orthorhombic NaNbSiO5 in Pna21 by r²SCAN → total spin moment 0.00 μB/formula unit
orthorhombic Cr6FePd5 intermetallic in Immm by PBEsol (remark: doubtful; another spin order may be lower) → total spin moment 3.87 μB/formula unit
cubic NaCrF6 (sodium chromium fluoride) in Fm-3m by r²SCAN (remark: another spin order may be lower) → total spin moment 1.00 μB/formula unit
orthorhombic Al2VTe4 (aluminum vanadium telluride) in Cmmm by r2SCAN+rVV10 → total spin moment 0.00 μB/formula unit
orthorhombic TiMnAu4 intermetallic in Cmmm by LDA (VWN) (remark: another spin order may be lower) → total spin moment 4.44 μB/formula unit
trigonal Cu3CeBi2 intermetallic in P-3m1 by LDA (remark: another spin order may be lower) → total spin moment 0.90 μB/formula unit
trigonal thulium oxysulfide in P-3m1 by HSE06 (remark: 4f moments left out) → total spin moment 0.00 μB/formula unit
Zn3C4H4Cl6 in P-1 by r²SCAN → total spin moment 0.00 μB/formula unit